Simulation summary

- Mg3HgO2S2 (#5): HSE06 cell volume 279.9 Å³, number of formula units Z 2
- Cr5B3 (#140): LDA unit-cell volume (Z = 4) 278.7 Å³, volume per atom 8.710 Å³
- Mg2HfPb (#123): MS0 unit cell volume 85.96 Å³, number of formula units Z 1
- Rb2PtF6 (#164): r²SCAN cell volume (Z = 1) 146.2 Å³
- K2PtTe2 (#36): r2SCAN+rVV10 volume of the unit cell (Z = 4) 652.6 Å³
- LaYMg17 (#160): r²SCAN volume of the unit cell (hexagonal axes) 1386 Å³, number of formula units Z 3, volume per atom 24.32 Å³
- B2NP (P3m1): MACE-MPA-0 (machine-learned potential) unit-cell volume (Z = 1) 36.26 Å³
- LaScYSbO6 (#146): SevenNet-0 (machine-learned potential) cell volume V (hexagonal axes) 453.2 Å³, number of atoms in the cell 30